First-principles data

DFT-r2SCAN predicts that Al3B2As5 [Imm2] has a cell volume V (20 atoms) of 379.0 Å³. DFT-PBEsol predicts that tetragonal Ti<sub>4</sub>HfC<sub>4</sub> [I4/m] has a cell volume V (18 atoms) of 207.5 Å³. r²SCAN+U gives orthorhombic La<sub>2</sub>FeO<sub>5</sub> [Pnma] a cell volume V of 485.4 Å³ and a number of formula units Z of 4. PET-OMAD-S (machine-learned potential) predicts that tetragonal W<sub>4</sub>Os<sub>8</sub>Ga<sub>3</sub>Sn [I4/mmm] has a cell volume V of 468.7 Å³ and a number of atoms in the cell of 32. r²SCAN+rVV10 gives rhombohedral Sr<sub>2</sub>LaO<sub>3</sub> [R-3m] a cell volume V (hexagonal axes, 36 atoms) of 698.0 Å³ and a volume per atom of 19.39 Å³. DFT-r2SCAN predicts that trigonal Cd<sub>6</sub>S<sub>2</sub>SeTe<sub>3</sub> [P3m1] has a cell volume V of 368.7 Å³ and a number of atoms in the cell of 12. PET-OMat-S+D3(BJ) (machine-learned potential) gives monoclinic In<sub>3</sub>GaP<sub>2</sub>Sb<sub>2</sub> [Cm] a cell volume V (16 atoms) of 457.2 Å³. DFT-r2SCAN predicts that orthorhombic Li<sub>3</sub>AuS<sub>2</sub> [Ibam] has a cell volume V (24 atoms) of 410.2 Å³. DFT (LDA) gives monoclinic CoPdSn<sub>2</sub>Te<sub>2</sub> [P2<sub>1</sub>/c] a cell volume V (24 atoms) of 502.6 Å³. DFT-r2SCAN predicts that orthorhombic Nd<sub>2</sub>ReC<sub>2</sub> [Pnma] has a cell volume V of 366.8 Å³ and a number of atoms in the cell of 20. r²SCAN+rVV10 gives orthorhombic strontium magnesium fluoride [Cmc2<sub>1</sub>] a cell volume V (Z = 4) of 312.7 Å³. DFT-r2SCAN gives rhombohedral Ag<sub>4</sub>Ga<sub>3</sub> [R-3] a cell volume V (hexagonal axes) of 726.6 Å³, a number of formula units Z of 6 and a volume per atom of 17.30 Å³.